First-principles data

Calculations on GdH3 (gadolinium trihydride) in P63/mmc, #194 with r2SCAN meta-GGA yield an incompressibility of 84 GPa. When GdH3 (hexagonal (hcp metal sublattice)) is measured, the bulk modulus is 80 GPa (pressure derivative fixed at 4, equation of state fit).

Calculations on Fe5Al3B2 in P4/mbm, #127 with r2SCAN meta-GGA yield an incompressibility of 153 GPa.

With revTPSS, we obtain for alpha-ZrCr2 an incompressibility of 196 GPa. In experiments on ZrCr2 (Fd-3m), the bulk modulus is 162 GPa (C15).

Calculations on ZnP4 (zinc tetraphosphide) in P21/c, #14 with LAK yield an incompressibility of 57 GPa.

Calculations on Sr3YRhO6 in R-3c with r2SCAN meta-GGA yield an incompressibility of 118 GPa.

With r2SCAN meta-GGA, we obtain for MgWRu2 in P4/mmm an incompressibility of 190 GPa.

Calculations on Zr4N in P-3m1, #164 with r2SCAN meta-GGA yield an incompressibility of 121 GPa.

With r2SCAN meta-GGA, we obtain for YZr4Rh5 in P4/mmm, #123 an incompressibility of 148 GPa.

With r2SCAN meta-GGA, we obtain for RuRh3 in Pm-3m, #221 an incompressibility of 297 GPa.

Calculations on LiSi2N3 in Cmc21, #36 with r2SCAN meta-GGA yield an incompressibility of 169 GPa.

Calculations on SrGa3(BO3)4 in R32, #155 with r2SCAN meta-GGA yield an incompressibility of 169 GPa.

Calculations on Sr2Rh4PtB4 in Fmmm, #69 with r2SCAN meta-GGA yield an incompressibility of 168 GPa.

Calculations on Hf2Ni2Rh4C in I4/mmm, #139 with r2SCAN meta-GGA yield an incompressibility of 233 GPa.

Calculations on MnRuCoGa in F-43m, #216 with PET-OMat-S (machine-learned potential) yield an incompressibility of 210 GPa.

Calculations on BaAg in Pnma, #62 with r2SCAN meta-GGA yield an incompressibility of 24 GPa.

Calculations on Zn3MnO4 in Pmn21, #31 with r2SCAN+U yield an incompressibility of 142 GPa.

Calculations on Sc3Ru4In in R-3m, #166 with r2SCAN meta-GGA yield an incompressibility of 160 GPa.

With r2SCAN meta-GGA, we obtain for TiMo5 in Cmmm, #65 an incompressibility of 243 GPa.

Calculations on Ni5AlP in P4/mmm with r2SCAN meta-GGA yield an incompressibility of 206 GPa.

Calculations on Cs2(N3)Br in I4/mmm, #139 with r2SCAN+rVV10 yield an incompressibility of 20 GPa.

Calculations on Co2Pb5 in R-3m with DFT (PBEsol) yield an incompressibility of 70 GPa.

Calculations on CuCrHfS4 in Imma, #74 with r2SCAN meta-GGA yield an incompressibility of 92 GPa.

Calculations on Sc2HfAl in P4/mmm with r2SCAN meta-GGA yield an incompressibility of 82 GPa.

With r2SCAN meta-GGA, we obtain for rutile tin dioxide an incompressibility of 208 GPa. As measured, it has a bulk modulus of 212.3 GPa (cassiterite (rutile structure), 298 K, adiabatic).